DFT results

We ran MACE-MPA-0 (machine-learned potential) on SnLi4SiP4 (Amm2) (remark: doubtful: it relaxed to a cell whose proportions differ from the given one's by over 8%) and found that its volume of the unit cell is 366.5 Å³ and its number of atoms in the cell is 20. We ran r2SCAN+rVV10 on Sb2Te2O7 (C2/m) and found that its volume of the unit cell (Z = 2) is 350.1 Å³. We ran HSEsol on HgCl2 (mercuric chloride) (Pnma) and found that its volume of the unit cell is 331.8 Å³ and its number of atoms in the cell is 12. When intermetallic ZrPd5 (Cmmm) is calculated with DFT (PBEsol), the volume of the unit cell is 183.9 Å³ and the number of formula units Z is 2. When MgTe (magnesium telluride) (P6422) is calculated with DFT-LDA, the volume of the unit cell is 176.0 Å³ and the number of formula units Z is 3. We ran r2SCAN meta-GGA on TaRuB (tantalum ruthenium boride) (Pmma) and found that its volume of the unit cell (18 atoms) is 217.6 Å³. We ran vdW-DF on SnMgO2 (P4mm) and found that its volume of the unit cell is 79.36 Å³ and its number of formula units Z is 1. We ran r2SCAN meta-GGA on GdPaAs2 (gadolinium protactinium arsenide) (P4/mmm) and found that its volume of the unit cell is 99.92 Å³ and its number of formula units Z is 1.